With BLYP, we obtain for Al3As3Ga2N2 (Cm) a unit cell volume (20 atoms) of 380.6 Å³ and a volume per atom of 19.03 Å³.